Compound; Symmetry; Method; p-type doping limit above the VBM [eV]; n-type doping limit below the CBM [eV]
zinc blende aluminum arsenide; -; r2SCAN with HSE06 band edges; -0.33; -0.57
BeSiP2; I-42d; r2SCAN with HSE06 band edges; -0.02; -0.39